Calculated properties

## hexagonal BaPd$_3$Pt$_2$ (P6/mmm)
r2SCAN results
shear modulus: 46.5 GPa
Young's modulus: 124 GPa
ν: 0.34
ρ: 12 g/cm^3
bulk modulus under hydrostatic loading: 122 GPa
universal anisotropy factor A$_U$: 0.65

## orthorhombic V$_2$O$_2$(AsO$_4$) (P2$_1$2$_1$2$_1$)
r²SCAN+U results
shear modulus: 71.6 GPa
Young's modulus: 180 GPa
ν: 0.26
ρ: 4.55 g/cm^3
bulk modulus under hydrostatic loading: 125 GPa
universal anisotropy factor A$_U$: 0.13

## tetragonal Cu$_2$MgSiSe$_4$ (I$\bar{4}$2m)
r2SCAN results
shear modulus: 26.3 GPa
Young's modulus: 69.7 GPa
ν: 0.33
ρ: 4.69 g/cm^3
bulk modulus under hydrostatic loading: 66.3 GPa
universal anisotropy factor A$_U$: 0.79
measured: Cu2MgSiSe4 (phase not stated): density 4.676 g/cm³ (single crystal, orthorhombic, calculated from X-ray cell)

## half-Heusler ZrPtSn
r2SCAN results
shear modulus: 71 GPa
Young's modulus: 182 GPa

## orthorhombic Ba$_2$SmInSe$_5$ (Cmc2$_1$)
r²SCAN+rVV10 results
shear modulus: 22.5 GPa
Young's modulus: 56.9 GPa
ν: 0.26
ρ: 5.73 g/cm^3
bulk modulus under hydrostatic loading: 39.1 GPa
universal anisotropy factor A$_U$: 0.57

## trigonal Ni$_2$PdSb$_6$ (P$\bar{3}$1m)
r2SCAN results
shear modulus: 54.0 GPa
Young's modulus: 136 GPa
ν: 0.25
ρ: 7.96 g/cm^3
bulk modulus under hydrostatic loading: 91.9 GPa
universal anisotropy factor A$_U$: 0.52

## hexagonal Zr$_3$CoNiAuAl$_3$ (P$\bar{6}$)
r2SCAN results
shear modulus: 77.0 GPa
Young's modulus: 196 GPa
ν: 0.27
ρ: 7.41 g/cm^3
bulk modulus under hydrostatic loading: 141 GPa
universal anisotropy factor A$_U$: 0.64